formula; space group; theory; result
FeY₂C₄; Ibam, no. 72; r2SCAN meta-GGA; cell volume V (28 atoms) 360.6 Å³
GeBi4Te7; P-3m1; rev-vdW-DF2; "conventional cell volume 399.3 Å³; number of formula units Z 1"
ZnK₄SeS₂; P1̄, no. 2; HSE06 hybrid DFT; cell volume V (16 atoms) 473.8 Å³
AlTi₄C₂O; Amm2, no. 38; DFT (PBEsol); "unit-cell volume 186.1 Å³; number of atoms in the cell 16; volume per atom 11.63 Å³"
ZnPd; Pmmn, no. 59; DFT (PBEsol); cell volume V (Z = 2) 56.15 Å³
MoW₅N₆; P6̄m2, no. 187; r2SCAN meta-GGA; "unit cell volume 122.1 Å³; number of atoms in the cell 12"
Al₃PdIr₂Zr₃; P6̄2m, no. 189; DFT-LDA; "volume of the conventional unit cell 150.7 Å³; number of formula units Z 1"
Ga₂AuPtY; P4/nmm, no. 129; r2SCAN meta-GGA; "cell volume V (10 atoms) 190.2 Å³; volume per atom 19.02 Å³"